compound; space group; method; result
Cu12Si; Im-3; DFT (r2SCAN); "volume of the unit cell (Z = 2) 306.8 Å³; volume per atom 11.80 Å³"
pyrochlore Y2Hf2O7; Fd-3m; DFT (PBEsol); "volume of the unit cell 1120 Å³; number of atoms in the cell 88"
Cd3HfRh8; P3m1; r2SCAN+SOC; "volume of the unit cell 192.7 Å³; number of formula units Z 1"
NbTa; R-3m, No. 166; SevenNet-l3i5 (machine-learned potential); volume of the unit cell (hexagonal axes, 18 atoms) 339.1 Å³
TaNbNiAl5; Pmm2; DFT (PBEsol); "volume of the unit cell 120.7 Å³; number of atoms in the cell 8; volume per atom 15.09 Å³"
Rb3LiTc2O8; P-3m1; DFT (r2SCAN); "volume of the unit cell 240.8 Å³; number of formula units Z 1"
AgPdRhZr; Pmmm, No. 47; optPBE-vdW; volume of the unit cell (4 atoms) 67.00 Å³
Ni4Ta3; I4/mmm, No. 139; DFT (PBEsol); volume of the unit cell (Z = 2) 189.2 Å³
LiNiO2; C2/m, No. 12; DFT (r2SCAN); "volume of the unit cell (Z = 2) 66.32 Å³; volume per atom 8.290 Å³"
Cl9K3Sb2; P-3m1, No. 164; r2SCAN+rVV10; "volume of the unit cell (14 atoms) 420.7 Å³; volume per atom 30.05 Å³"
Co2N; Cmmm, No. 65; DFT (r2SCAN); "volume of the unit cell 113.4 Å³; number of formula units Z 4"
AuCa2Pd; P4/mmm, No. 123; rev-vdW-DF2; "volume of the unit cell 90.17 Å³; number of formula units Z 1"
ZnS; P63mc; DFT (r2SCAN); "volume of the unit cell 625.7 Å³; number of atoms in the cell 32; volume per atom 19.55 Å³"
Au3Bi2CuIn2Sn; P3m1, No. 156; DFT (PBE); "volume of the unit cell 227.4 Å³; number of atoms in the cell 9; volume per atom 25.26 Å³"
KLiIn2O4; Cmcm; DFT (r2SCAN); volume of the unit cell (32 atoms) 403.8 Å³
IrMoTi2; Fm-3m, No. 225; DFT (r2SCAN); "volume of the unit cell 240.6 Å³; number of formula units Z 4"
GaCl3; C2/m; DFT (r2SCAN); "volume of the unit cell 512.5 Å³; number of formula units Z 4"
HfTaTi2N4; Pmmm; PET-MAD-S 1.6 (machine-learned potential); "volume of the unit cell 83.33 Å³; number of atoms in the cell 8; volume per atom 10.42 Å³"
CuSnTi2; Ama2, No. 40; DFT (r2SCAN); "volume of the unit cell 271.5 Å³; number of atoms in the cell 16; volume per atom 16.97 Å³"
PtY; Cmcm, No. 63; DFT (r2SCAN); "volume of the unit cell (Z = 4) 177.0 Å³; volume per atom 22.13 Å³"
LaSi4Ti3; Pm, No. 6; DFT (r2SCAN); volume of the unit cell (Z = 1) 142.6 Å³
BBr2Sc2; R-3m, No. 166; rev-vdW-DF2; "volume of the unit cell (hexagonal axes) 313.2 Å³; number of atoms in the cell 15"
Cr4Ru; I4/m, No. 87; DFT (PBEsol); "volume of the unit cell 116.3 Å³; number of formula units Z 2; volume per atom 11.63 Å³"
Mg2ZrCu4Ge; P4/mmm; DFT (r2SCAN); volume of the unit cell (8 atoms) 122.3 Å³